[r²SCAN] GeHf2Ni2Sn in Pm, monoclinic, 119Sn Mössbauer resonance: site-averaged isomer shift δIS (CaSnO3 or SnO2 reference) = 1.46 mm/s
[r²SCAN] CaRh6Sn6 in Immm, 119Sn Mössbauer spectrum: site-averaged isomer shift δIS (CaSnO3 or SnO2 reference) = 1.74 mm/s
[r²SCAN] Ca3ZnSn2 in Pnma, 119Sn Mössbauer spectrum: site-averaged isomer shift δIS (CaSnO3 or SnO2 reference) = 1.88 mm/s
[r²SCAN] C2La9Sn3 in P-3m1, trigonal, 119Sn Mössbauer resonance: site-averaged isomer shift δIS (CaSnO3 or SnO2 reference) = 1.78 mm/s
[r²SCAN] Ca2CoSn2 in C2/m, monoclinic, 119Sn Mössbauer resonance: site-averaged isomer shift δIS (CaSnO3 or SnO2 reference) = 1.89 mm/s
[r²SCAN] Ca2N2Sn3Sr5 in Cmmm, orthorhombic, 119Sn Mössbauer resonance: site-averaged isomer shift δIS (CaSnO3 or SnO2 reference) = 1.98 mm/s
[r²SCAN] CuLa2Rh4Sn3 in P-4m2, tetragonal, 119Sn Mössbauer resonance: site-averaged isomer shift δIS (CaSnO3 or SnO2 reference) = 1.70 mm/s
[r²SCAN] Ca2PtSn3 in Cm, monoclinic, 119Sn Mössbauer resonance: site-averaged isomer shift δIS (CaSnO3 or SnO2 reference) = 2.03 mm/s
[r²SCAN] CuPt12Sn3 in P4/mmm, tetragonal, 119Sn Mössbauer resonance: site-averaged isomer shift δIS (CaSnO3 or SnO2 reference) = 1.40 mm/s
[r²SCAN+rVV10] PtSn5Se4 in I4/mmm, 119Sn Mössbauer spectrum: site-averaged isomer shift δIS (CaSnO3 or SnO2 reference) = 3.17 mm/s